First-principles data

Within DFT (LDA), hexagonal NaIF2 (P63/mmc, No. 194) is found to have a unit cell volume (8 atoms) of 152.3 Å³.